DFT results

formula, space group, theory, result
Al3B, P2/m, DFT-r2SCAN, total spin moment 0.00 μB per formula unit
Li2B, Cmcm, DFT-r2SCAN, total magnetic moment 0.00 μB/formula unit